compound; symmetry; system; functional; remark; result; expt.
monoclinic C2 Cd1 N2 Se2; C2/c, no. 15; -; PET-OMat-S (machine-learned potential); -; minimum optical phonon frequency ω_min at the Γ point (imaginary modes negative) -43.34 cm-1; -
fluorite-type CaF2; -; N_i diffusion, 1- charge state, unpaired electrons: 2; HSE06 hybrid DFT; this method missed its lab check; migration energy for three-dimensional diffusion 0.59 eV; -
triclinic Br2 Cl9 Sb1; P-1, no. 2; (-111) slab; r2SCAN+rVV10; -; specific surface energy 0.10 J/m^2; -
Heusler ScCo2Sn; -; under biaxial strain of +3% in the (001) plane; r2SCAN meta-GGA; -; "ρ_calc 7.628 g cm⁻³; average nearest-neighbor distance 2.712 Å; shortest center-to-vertex distance in the Sc coordination polyhedron 2.712 Å; longest Sc–neighbour distance in the first coordination sphere 2.712 Å; ε⊥ (normal to the (001) plane) -2.031 %"; -
triclinic O12 Sr4 Ti1 Zr3; P-1, no. 2; Al_Ti defect, Δμ at the growth limit of lowest defect ΔHf; r2SCAN with HSE06 band edges; further charges may be stable; ΔEf(q = -1) with the Fermi energy at the VBM 2.15 eV; -
monoclinic Mn1 Pt2 Zn6; C2/m, no. 12; -; r2SCAN meta-GGA; -; "magnitude of the Mn spin magnetic moment with spin-orbit coupling 3.98 μB; magnitude of the Pt spin magnetic moment with spin-orbit coupling 0.15 μB; net spin magnetisation including spin-orbit coupling 4.41 μB per formula unit"; -
hexagonal Cu1 Ge1 S7 Y3; P63, no. 173; Mg_Y defect; r2SCAN with HSE06 band edges; further charges may be stable; "unpaired-spin count for q = 0 1; unpaired-spin count for q = -1 0.00"; -
YRhGa2; Cmcm; -; r2SCAN meta-GGA; -; "electric field gradient Vzz at Y -5.82 ×10²¹ V/m²; quadrupole asymmetry parameter for yttrium 0.84; electric field gradient Vzz at Rh -5.17 ×10²¹ V/m²; quadrupole asymmetry parameter for rhodium 0.27; electric field gradient Vzz at Ga 5.78 ×10²¹ V/m²; quadrupole asymmetry parameter for gallium 0.04"; -
alpha-Mg3Bi2; -; CB electrons; HSE06 + SOC; -; "peak τ-scaled power factor σS²/τ at 300 K 10 ×10¹⁰ W/(m K² s); peak τ-scaled power factor σS²/τ at 600 K 34 ×10¹⁰ W/(m K² s); peak τ-scaled power factor σS²/τ at 900 K 62 ×10¹⁰ W/(m K² s)"; -
monoclinic Pb5 Se6 Zn1; C2/m, no. 12; -; GW (G₀W₀@HSE06); -; calculated smallest direct gap 1.107 eV; -
tetragonal Sc4 Zn5 Zr1; P4/mmm, no. 123; -; r2SCAN meta-GGA; -; K0 88 GPa; -
monoclinic C1 N5 Zr6; C2/m, no. 12; -; r2SCAN meta-GGA; -; "unscreened intraband plasma energy 6.24 eV; smallest principal value of unscreened ħω_p 5.72 eV; position of the lowest plasmon resonance 2.84 eV; width of the transparency window above the plasmon 0.00 eV; localized surface plasmon resonance quality factor −ε1/ε2 at 633 nm 6.2; total solar absorptance of an opaque surface 19 %"; -
tetragonal Au3 Cs2 Rb1; P4/mmm, no. 123; -; r2SCAN shifted to the HSE06 gap; -; "refractive index n (λ → ∞) 2.48; electronic dielectric constant 6.14; refractive index n (λ = 589 nm) 3.11; birefringence Δn at long wavelengths 0.031; birefringence (λ = 589 nm) 0.088; photon energy hν at the 1 per micron onset of direct absorption 1.78 eV"; -
orthorhombic B1 Mg1 Rh3; Amm2, no. 38; -; r2SCAN meta-GGA; -; "reflectance at 450 nm 55 %; reflectance at 550 nm 57 %; reflectance at 633 nm 57 %; reflectance at 650 nm 57 %"; -
Ba2CaUO6; C2/m; -; r2SCAN meta-GGA; -; "calculated Eg^dir 2.44 eV; calculated energy gap including spin-orbit interaction 2.15 eV"; -
orthorhombic Al1 S5 Sr2 Y1; Cmc21, no. 36; -; r2SCAN meta-GGA; -; "band-gap shift per unit pressure -74.1 meV/GPa; calculated bandgap volume deformation potential αV 3.53 eV; calculated V(∂Eg^dir/∂V) 3.15 eV; B 47.7 GPa"; -
Ni2B/Si(111) metal-semiconductor junction; -; -; r2SCAN with HSE06 band edges; this method failed its lab check; "barrier height ΦBn 0.52 eV; barrier height ΦBp 0.60 eV"; -
tetragonal Ca1 Ga6 Zn1; P4/mmm, no. 123; -; PET-OMat-S (machine-learned potential); -; minimum optical phonon frequency ω_min at the Γ point (imaginary modes negative) -47.36 cm-1; -
rhombohedral In1 Sc1 Se2; R-3m, no. 166; (11-20) slab, t_film = 5.8 Å; HSE06 hybrid DFT; -; calculated smallest direct gap 1.509 eV; -
Pnma PdSi(011) on Cmcm InVO4(011); -; -; r2SCAN+rVV10; this method failed a lab check: work of separation; work of interfacial separation 1.58 J/m^2; -
CrP3O9; Cc; -; r2SCAN+U; -; elastic constant C46 6.1 GPa; -
orthorhombic Cu1 F6 Sr2; Cmce, no. 64; -; r2SCAN+U; -; enthalpy of formation -3.47 eV atom⁻¹; -
cubic N3 Th1 V1; Pm-3m, no. 221; -; r2SCAN meta-GGA; -; "ρ_calc 9.48 g cm⁻³; signed distance to the hull of all other phases (positive above) 107 meV/atom; crystal binding energy relative to isolated atoms 6.38 eV atom⁻¹; DOS at the Fermi level 0.16 per eV per atom"; -
orthorhombic Ga1 S1; Pnnm, no. 58; -; r2SCAN meta-GGA; -; "hull distance 66 meV/atom; crystal binding energy relative to isolated atoms 3.61 eV atom⁻¹; ρ_calc 3.70 g cm⁻³"; Ga1 S1 (P63/mmc): density 3.86 g/cm³ (298 K)